* Nb5VN3 [Cm]: PET-MAD-S 1.6 (machine-learned potential) cell volume V 233.9 Å³, number of formula units Z 2
* Ba2TaN3 [C2/c]: PBEsol unit-cell volume (Z = 8) 944.5 Å³
* GeSiO4 [P321]: r²SCAN unit cell volume (12 atoms) 200.5 Å³, volume per atom 16.71 Å³
* BeZn2STe2 [P63mc]: r²SCAN+D3(BJ)-ATM cell volume 278.6 Å³, number of atoms in the cell 12
* Rb2Pb2S3 [C2/m]: r²SCAN unit cell volume 476.4 Å³, number of formula units Z 2, volume per atom 34.03 Å³
* ScAs3S6 [P1]: r²SCAN+rVV10 cell volume V 1969 Å³, number of formula units Z 8
* Ba3Er4O9 [R3]: r²SCAN unit-cell volume (hexagonal axes) 793.0 Å³, number of atoms in the cell 48
* ZrTiSe2Te2 [P-3m1]: r²SCAN+rVV10 cell volume V 321.1 Å³, number of formula units Z 2